Simulation summary

| Formula | Space group | Method | ε1 at 633 nm | ε″(633 nm) |
|---|---|---|---|---|
| monoclinic WSe2 | #12 | r²SCAN+rVV10 | 9.1 | 5.9 |